First-principles data

DFT (r2SCAN) gives Sc<sub>3</sub>CuO (Cmcm, #63) a square root of the a-axis mean-square displacement of O at 298 K of 0.080 angstrom, an rms vibrational amplitude of O in the b direction at 298 K of 0.082 angstrom and an rms displacement of O along c at 298 K of 0.077 angstrom.
r²SCAN+U predicts that Rb2Mn(SO4)2·6H2O (P21/c) has a square root of the a-axis mean-square displacement of Rb at 298 K of 0.171 angstrom, an rms vibrational amplitude of Rb in the b direction at 298 K of 0.169 angstrom, an rms displacement of Rb along c at 298 K of 0.170 angstrom, a square root of the a-axis mean-square displacement of Mn at 298 K of 0.141 angstrom, an rms vibrational amplitude of Mn in the b direction at 298 K of 0.136 angstrom and an rms displacement of Mn along c at 298 K of 0.133 angstrom.
r²SCAN+U predicts that NiRuSbO<sub>6</sub> (P-31c, #163) has an rms displacement of O along c at 298 K of 0.075 angstrom and an rms thermal displacement of O atoms normal to the c axis at 298 K of 0.071 angstrom.
DFT (r2SCAN) gives SrMg<sub>2</sub>WN<sub>4</sub> (Pmn2<sub>1</sub>, #31) a square root of the a-axis mean-square displacement of Sr at 298 K of 0.077 angstrom, an rms vibrational amplitude of Sr in the b direction at 298 K of 0.104 angstrom, an rms displacement of Sr along c at 298 K of 0.086 angstrom, a square root of the a-axis mean-square displacement of Mg at 298 K of 0.081 angstrom, an rms vibrational amplitude of Mg in the b direction at 298 K of 0.081 angstrom and an rms displacement of Mg along c at 298 K of 0.082 angstrom.
DFT (r2SCAN) gives TiGeO<sub>4</sub> (I-4m2, #119) an rms displacement of Ti along c at 298 K of 0.056 angstrom, an rms thermal displacement of Ti atoms normal to the c axis at 298 K of 0.058 angstrom, an rms displacement of Ge along c at 298 K of 0.055 angstrom, an rms thermal displacement of Ge atoms normal to the c axis at 298 K of 0.058 angstrom, an rms displacement of O along c at 298 K of 0.066 angstrom and an rms thermal displacement of O atoms normal to the c axis at 298 K of 0.079 angstrom.
DFT (r2SCAN) predicts that Nb<sub>4</sub>CoP (P4/mcc, #124) has an rms displacement of Nb along c at 298 K of 0.065 angstrom, an rms thermal displacement of Nb atoms normal to the c axis at 298 K of 0.061 angstrom, an rms displacement of Co along c at 298 K of 0.055 angstrom, an rms thermal displacement of Co atoms normal to the c axis at 298 K of 0.064 angstrom, an rms displacement of P along c at 298 K of 0.067 angstrom and an rms thermal displacement of P atoms normal to the c axis at 298 K of 0.064 angstrom.
r²SCAN+rVV10 gives ZnIn<sub>2</sub>SnAs<sub>4</sub> (I-42m, #121) an rms displacement of Zn along c at 298 K of 0.116 angstrom, an rms thermal displacement of Zn atoms normal to the c axis at 298 K of 0.116 angstrom, an rms displacement of In along c at 298 K of 0.108 angstrom, an rms thermal displacement of In atoms normal to the c axis at 298 K of 0.108 angstrom, an rms displacement of Sn along c at 298 K of 0.098 angstrom and an rms thermal displacement of Sn atoms normal to the c axis at 298 K of 0.099 angstrom.
r²SCAN+rVV10 gives Ba<sub>3</sub>Sr<sub>3</sub>Bi<sub>2</sub>N<sub>2</sub> (P6<sub>3</sub>/mmc, #194) an rms displacement of Ba along c at 298 K of 0.124 angstrom, an rms thermal displacement of Ba atoms normal to the c axis at 298 K of 0.106 angstrom, an rms displacement of Sr along c at 298 K of 0.133 angstrom, an rms thermal displacement of Sr atoms normal to the c axis at 298 K of 0.139 angstrom, an rms displacement of Bi along c at 298 K of 0.115 angstrom and an rms thermal displacement of Bi atoms normal to the c axis at 298 K of 0.106 angstrom.
r²SCAN+U gives BaMn3(PO4)3 (Imma) a square root of the a-axis mean-square displacement of P at 298 K of 0.070 angstrom, an rms vibrational amplitude of P in the b direction at 298 K of 0.070 angstrom, an rms displacement of P along c at 298 K of 0.069 angstrom, a square root of the a-axis mean-square displacement of O at 298 K of 0.094 angstrom, an rms vibrational amplitude of O in the b direction at 298 K of 0.092 angstrom and an rms displacement of O along c at 298 K of 0.089 angstrom.
r²SCAN+rVV10 gives AgBiP2S6 (P-1) a square root of the a-axis mean-square displacement of P at 298 K of 0.098 angstrom, an rms vibrational amplitude of P in the b direction at 298 K of 0.099 angstrom, an rms displacement of P along c at 298 K of 0.099 angstrom, a square root of the a-axis mean-square displacement of S at 298 K of 0.113 angstrom, an rms vibrational amplitude of S in the b direction at 298 K of 0.117 angstrom and an rms displacement of S along c at 298 K of 0.117 angstrom.
DFT (r2SCAN) gives LiNbO3-type PbZnO<sub>3</sub> an rms displacement of Pb along c at 298 K of 0.073 angstrom, an rms thermal displacement of Pb atoms normal to the c axis at 298 K of 0.062 angstrom, an rms displacement of Zn along c at 298 K of 0.097 angstrom, an rms thermal displacement of Zn atoms normal to the c axis at 298 K of 0.079 angstrom, an rms displacement of O along c at 298 K of 0.093 angstrom and an rms thermal displacement of O atoms normal to the c axis at 298 K of 0.078 angstrom.
DFT (r2SCAN) predicts that alpha-Cu3V2O8 (P-1) has a square root of the a-axis mean-square displacement of O at 298 K of 0.101 angstrom, an rms vibrational amplitude of O in the b direction at 298 K of 0.125 angstrom and an rms displacement of O along c at 298 K of 0.105 angstrom.
DFT (r2SCAN) gives SrCu(TeO3)2 (C2/c) a square root of the a-axis mean-square displacement of Sr at 298 K of 0.115 angstrom, an rms vibrational amplitude of Sr in the b direction at 298 K of 0.116 angstrom, an rms displacement of Sr along c at 298 K of 0.096 angstrom, a square root of the a-axis mean-square displacement of Cu at 298 K of 0.120 angstrom, an rms vibrational amplitude of Cu in the b direction at 298 K of 0.086 angstrom and an rms displacement of Cu along c at 298 K of 0.099 angstrom.
DFT (r2SCAN) predicts that LiCaVO<sub>4</sub> (Cmcm, #63) has a square root of the a-axis mean-square displacement of Li at 298 K of 0.153 angstrom, an rms vibrational amplitude of Li in the b direction at 298 K of 0.110 angstrom, an rms displacement of Li along c at 298 K of 0.126 angstrom, a square root of the a-axis mean-square displacement of Ca at 298 K of 0.092 angstrom, an rms vibrational amplitude of Ca in the b direction at 298 K of 0.094 angstrom and an rms displacement of Ca along c at 298 K of 0.077 angstrom.
r²SCAN+rVV10 gives Ba<sub>2</sub>Cu<sub>2</sub>ThSe<sub>5</sub> (C2/m, #12) a square root of the a-axis mean-square displacement of Ba at 298 K of 0.109 angstrom, an rms vibrational amplitude of Ba in the b direction at 298 K of 0.094 angstrom, an rms displacement of Ba along c at 298 K of 0.124 angstrom, a square root of the a-axis mean-square displacement of Cu at 298 K of 0.122 angstrom, an rms vibrational amplitude of Cu in the b direction at 298 K of 0.129 angstrom and an rms displacement of Cu along c at 298 K of 0.109 angstrom.
DFT (r2SCAN) predicts that La2MoO6 (P21/c) has a square root of the a-axis mean-square displacement of O at 298 K of 0.101 angstrom, an rms vibrational amplitude of O in the b direction at 298 K of 0.095 angstrom and an rms displacement of O along c at 298 K of 0.101 angstrom.
DFT (r2SCAN) predicts that ZnO (R3m, #160) has an rms displacement of Zn along c at 298 K of 0.089 angstrom, an rms thermal displacement of Zn atoms normal to the c axis at 298 K of 0.087 angstrom, an rms displacement of O along c at 298 K of 0.086 angstrom and an rms thermal displacement of O atoms normal to the c axis at 298 K of 0.084 angstrom.
r²SCAN+rVV10 gives Ba<sub>2</sub>ScInS<sub>5</sub> (Cmc2<sub>1</sub>, #36) a square root of the a-axis mean-square displacement of Ba at 298 K of 0.090 angstrom, an rms vibrational amplitude of Ba in the b direction at 298 K of 0.103 angstrom, an rms displacement of Ba along c at 298 K of 0.107 angstrom, a square root of the a-axis mean-square displacement of Sc at 298 K of 0.095 angstrom, an rms vibrational amplitude of Sc in the b direction at 298 K of 0.097 angstrom and an rms displacement of Sc along c at 298 K of 0.097 angstrom.
r²SCAN+rVV10 predicts that Ba<sub>3</sub>SmInS<sub>6</sub> (R-3c, #167) has an rms displacement of S along c at 298 K of 0.092 angstrom and an rms thermal displacement of S atoms normal to the c axis at 298 K of 0.100 angstrom.
r²SCAN+rVV10 predicts that Ag2In2SeS3 (C2) has a square root of the a-axis mean-square displacement of Se at 298 K of 0.167 angstrom, an rms vibrational amplitude of Se in the b direction at 298 K of 0.130 angstrom, an rms displacement of Se along c at 298 K of 0.145 angstrom, a square root of the a-axis mean-square displacement of S at 298 K of 0.140 angstrom, an rms vibrational amplitude of S in the b direction at 298 K of 0.138 angstrom and an rms displacement of S along c at 298 K of 0.136 angstrom.
DFT (r2SCAN) predicts that MgMnIn<sub>4</sub>S<sub>8</sub> (R3m, #160) has an rms displacement of Mg along c at 298 K of 0.106 angstrom, an rms thermal displacement of Mg atoms normal to the c axis at 298 K of 0.108 angstrom, an rms displacement of Mn along c at 298 K of 0.100 angstrom, an rms thermal displacement of Mn atoms normal to the c axis at 298 K of 0.129 angstrom, an rms displacement of In along c at 298 K of 0.111 angstrom and an rms thermal displacement of In atoms normal to the c axis at 298 K of 0.105 angstrom.
DFT (r2SCAN) gives K<sub>2</sub>Zn<sub>2</sub>Be<sub>2</sub>Si<sub>3</sub>O<sub>11</sub> (Imma, #74) a square root of the a-axis mean-square displacement of K at 298 K of 0.120 angstrom, an rms vibrational amplitude of K in the b direction at 298 K of 0.145 angstrom, an rms displacement of K along c at 298 K of 0.106 angstrom, a square root of the a-axis mean-square displacement of Zn at 298 K of 0.077 angstrom, an rms vibrational amplitude of Zn in the b direction at 298 K of 0.079 angstrom and an rms displacement of Zn along c at 298 K of 0.099 angstrom.
DFT (r2SCAN) gives CaInF<sub>5</sub> (C2/c, #15) a square root of the a-axis mean-square displacement of F at 298 K of 0.158 angstrom, an rms vibrational amplitude of F in the b direction at 298 K of 0.152 angstrom and an rms displacement of F along c at 298 K of 0.170 angstrom.
r²SCAN+U gives PbMnO(BO<sub>3</sub>) (Pnma, #62) a square root of the a-axis mean-square displacement of B at 298 K of 0.094 angstrom, an rms vibrational amplitude of B in the b direction at 298 K of 0.076 angstrom, an rms displacement of B along c at 298 K of 0.084 angstrom, a square root of the a-axis mean-square displacement of O at 298 K of 0.115 angstrom, an rms vibrational amplitude of O in the b direction at 298 K of 0.081 angstrom and an rms displacement of O along c at 298 K of 0.092 angstrom.